* amorphous Sb17Ge5Se78: r²SCAN+rVV10 (remark: a learned potential made the glass) harmonic specific heat at 100 K 0.214 kJ/(kg K), harmonic specific heat at 150 K 0.248 kJ/(kg K), harmonic specific heat at 200 K 0.265 kJ/(kg K), harmonic specific heat at 250 K 0.273 kJ/(kg K), harmonic specific heat at room temperature 0.278 kJ/(kg K), harmonic specific heat at 400 K 0.283 kJ/(kg K)